First-principles data

FeSi-type MnSi, j: 1.1, double counting: fixed, bands: r2scan, kelvin: 600 by r2SCAN+DMFT at 600 K with J = 1.1 eV and a fixed double counting, paramagnetic, with an assumed rate for phonons -> paramagnet's resistivity at 600 K by DMFT 212 μΩ cm